Formula	Symmetry	Case	Theory	Remark	Result
ZrTaMo$_{2}$S$_{8}$	Pmm2, No. 25	-1% biaxial strain in the (010) plane	rev-vdW-DF2	-	density of electronic states g(E) within roughly 0.4 eV on either side of the Fermi level 0.535 states/eV per atom; strain energy per atom 2.910 meV/atom; average in-plane stress (tensile positive) -2.327 GPa
TiMgGa	P6$_{3}$/mmc, No. 194	-	r2SCAN	-	density of electronic states g(E) within roughly 0.4 eV on either side of the Fermi level 0.588 states/eV per atom; isotropic shear modulus μ (Hill approximation) 63.10 GPa; modulus of elasticity (Hill average) 153.9 GPa; elastic stiffness coefficient c$_{11}$ 165.8 GPa; elastic stiffness coefficient c$_{12}$ 75.02 GPa; elastic stiffness coefficient c$_{13}$ 37.02 GPa
LiSeS$_{7}$	Cm, No. 8	-	BEEF-vdW	-	density of electronic states g(E) within roughly 0.4 eV on either side of the Fermi level 0.296 states/eV per atom; excess enthalpy over a mechanical mixture of C2/m LiSe$_{8}$ and C2/m LiS$_{8}$ 1.319 meV/atom
W3Si5C8	P3m1	-	optB88-vdW	-	density of electronic states g(E) within roughly 0.4 eV on either side of the Fermi level 0.366 states/eV per atom
Ag$_{3}$SiTe$_{4}$	Pmn2$_{1}$, No. 31	neutral vacancy on the Te sublattice (V$_{\mathrm{Te}}$) (site 2 of 3), 32-atom cell	SOGGA	-	density of electronic states g(E) within roughly 0.4 eV on either side of the Fermi level 0.437 states/eV per atom
Nb$_{2}$W$_{4}$C$_{3}$N$_{3}$	P3m1, No. 156	-	LDA	-	density of electronic states g(E) within roughly 0.4 eV on either side of the Fermi level 0.274 states/eV per atom
W$_{4}$IrPtNi$_{2}$Al$_{8}$	Fmm2, No. 42	-	v2-sregTM	-	density of electronic states g(E) within roughly 0.4 eV on either side of the Fermi level 0.481 states/eV per atom
Fe$_{2}$Co	P$\bar{6}$m2, No. 187	Cu-for-Co substitution (Cu$_{\mathrm{Co}}$), 1 in 18	PBEsol	doubtful: it relaxed to a cell whose proportions differ from the given one's by over 8%	density of electronic states g(E) within roughly 0.4 eV on either side of the Fermi level 1.422 states/eV per atom; spin polarization near the Fermi level 6.62 %; M$_{tot}$ per cell 13.48 μB; maximum local spin moment 1.581 μB
Al$_{4}$Nb$_{3}$C$_{6}$	R$\bar{3}$m, No. 166	-	BLYP	-	density of electronic states g(E) within roughly 0.4 eV on either side of the Fermi level 0.262 states/eV per atom
Hf2RhNiCu2Al2	P-4m2	neutral Hf-on-Ni antisite, 32-atom cell	r2SCAN	-	density of electronic states g(E) within roughly 0.4 eV on either side of the Fermi level 0.580 states/eV per atom
Ni4AgSe8	F-43m	+0.8% uniaxial strain along [111]	HSE06	-	density of electronic states g(E) within roughly 0.4 eV on either side of the Fermi level 0.414 states/eV per atom; strain energy per atom 0.304 meV/atom; axial stress under uniaxial loading (tensile positive) 0.605 GPa
FeCoNi6B4	Amm2	at 4 GPa	r2SCAN	-	density of electronic states g(E) within roughly 0.4 eV on either side of the Fermi level 0.642 states/eV per atom; spin polarization near the Fermi level -32.78 %; maximum local spin moment 2.670 μB
Mg$_{3}$Zn$_{2}$	C2/m, No. 12	-	TM	-	density of electronic states g(E) within roughly 0.4 eV on either side of the Fermi level 0.308 states/eV per atom
rock-salt yttrium phosphide	-	-	MS-PBEl	-	density of electronic states g(E) within roughly 0.4 eV on either side of the Fermi level 0.075 states/eV per atom
Hf$_{8}$C$_{5}$N$_{3}$	R$\bar{3}$m, No. 166	neutral vacancy on the Hf sublattice (V$_{\mathrm{Hf}}$) (next to 4 C and 2 N), 32-atom cell	SCAN+rVV10	-	density of electronic states g(E) within roughly 0.4 eV on either side of the Fermi level 0.144 states/eV per atom
Re$_{9}$CN$_{2}$	P$\bar{6}$2m, No. 189	-	PBEsol	-	density of electronic states g(E) within roughly 0.4 eV on either side of the Fermi level 0.437 states/eV per atom; isotropic shear modulus μ (Hill approximation) 239.7 GPa; modulus of elasticity (Hill average) 603.9 GPa; maximum phonon frequency at Γ (simulation cell) 655.8 cm⁻¹; excess enthalpy over a mechanical mixture of P$\bar{6}$m2 Re$_{3}$N and P$\bar{6}$m2 Re$_{3}$C -5.009 meV/atom; VRH Poisson's ratio 0.260
Y$_{2}$PtNi$_{3}$Si$_{4}$	P$\bar{4}$m2, No. 115	Bi-for-Si substitution (Bi$_{\mathrm{Si}}$) (site 1 of 3), 1 in 16	r2SCAN	-	density of electronic states g(E) within roughly 0.4 eV on either side of the Fermi level 0.454 states/eV per atom
TaGe2	P3212	Bi substituting for Ge, 1 in 18	HSE06	-	density of electronic states g(E) within roughly 0.4 eV on either side of the Fermi level 0.260 states/eV per atom
Cu2CdSnSe4	Pmm2	-	PBEsol	-	density of electronic states g(E) within roughly 0.4 eV on either side of the Fermi level 0.183 states/eV per atom; energy relative to the ordered I$\bar{4}$2m structure 27.32 meV/atom
Y$_{3}$Au$_{4}$Si$_{4}$	Immm, No. 71	Ag-for-Au substitution (Ag$_{\mathrm{Au}}$) (3-fold site), 12.5% Ag	r2SCAN	-	density of electronic states g(E) within roughly 0.4 eV on either side of the Fermi level 0.344 states/eV per atom
Sr$_{2}$CaRuO$_{6}$	P2$_{1}$/c, No. 14	Bi-for-Ru substitution (Bi$_{\mathrm{Ru}}$), 1 in 4	HSE06	-	density of electronic states g(E) within roughly 0.4 eV on either side of the Fermi level 0.104 states/eV per atom; spin polarization near the Fermi level 93.39 %; M$_{tot}$ per cell 5 μB; maximum local spin moment 1.152 μB
La$_{6}$AsP$_{3}$	Cm, No. 8	-	HSE06	-	density of electronic states g(E) within roughly 0.4 eV on either side of the Fermi level 0.567 states/eV per atom; excess enthalpy over a mechanical mixture of P$\bar{3}$m1 La$_{3}$P$_{2}$ and P$\bar{3}$m1 La$_{3}$As$_{2}$ 1.863 meV/atom
PtCo$_{3}$Ga$_{4}$	R3, No. 146	spins alternating (0001) planes	PBEsol	-	density of electronic states g(E) within roughly 0.4 eV on either side of the Fermi level 0.859 states/eV per atom; maximum local spin moment 0.000 μB; E − E(FM start) 1.18 meV per Co atom
MgYAlGe$_{2}$	P3m1, No. 156	-	r2SCAN+SOC	-	density of electronic states g(E) within roughly 0.4 eV on either side of the Fermi level 0.132 states/eV per atom